First-principles data

SrNiSe2 in Cmcm; PBEsol; conventional cell volume: 376.6 Å³; number of formula units Z: 4; volume per atom: 23.54 Å³
MnFe2Co in Imm2; PET-OMat-S (machine-learned potential); cell volume (Z = 2): 91.40 Å³